Simulation summary

TaKS2 [R-3m]; r2SCAN; density: 5.79 g/cm³; energy above competing phases: 202 meV/atom; cohesive energy: 4.85 eV/atom; states at Fermi level: 0.37 per eV per atom
Be3BrF5 [P1]; r2SCAN; density: 2.62 g/cm³; energy above competing phases: 35 meV/atom
IrBi2 [P21/c]; PBE; density: 13.15 g/cm³; energy above competing phases: 9 meV/atom; cohesive energy: 4.14 eV/atom; states at Fermi level: 0.13 per eV per atom
delafossite CuYO2 [R-3m]; r²SCAN+rVV10; density: 5.05 g/cm³; energy above competing phases: 36 meV/atom; cohesive energy: 6.16 eV/atom
Zn3Ba2KSi3 [P-62m]; PBE; density: 4.06 g/cm³; energy above competing phases: 61 meV/atom; cohesive energy: 2.65 eV/atom; states at Fermi level: 0.23 per eV per atom
Cr2S [Fm-3m]; r2SCAN; density: 4.75 g/cm³; cohesive energy: 3.54 eV/atom; states at Fermi level: 0.106 per eV per atom
InNiNaF6 [P321]; r²SCAN+U; density: 4.51 g/cm³; energy above competing phases: 26 meV/atom
AcAlI [P-3m1]; rev-vdW-DF2; density: 5.91 g/cm³; energy above competing phases: -2 meV/atom; states at Fermi level: 0.67 per eV per atom
Ca3AsCl3 [Pm-3m]; r2SCAN; density: 2.64 g/cm³; energy above competing phases: -27 meV/atom; cohesive energy: 4.17 eV/atom
FeOCl·H2O [P21]; r2SCAN; density: 2.49 g/cm³; energy above competing phases: 54 meV/atom; cohesive energy: 3.91 eV/atom
Sn4Ni4Ti3Zr [P-43m]; PBEsol; density: 7.542 g/cm³; mean distance to the nearest neighbour: 2.553 Å; lattice constant a: 5.924 Å; mean distance from Ti to its 4 nearest neighbours: 2.553 Å; mean distance from Zr to its 4 nearest neighbours: 2.602 Å
Pt2LaO4 [I41/a]; PBEsol; density: 10.91 g/cm³; states at Fermi level: 0.64 per eV per atom